First-principles data

r2SCAN+rVV10 gives Cl1 H2 K3 (space group P-3m1, #164) a Cl NQCC (absolute value) of 2.73 MHz and a highest Cl NQR frequency of 1.37 MHz.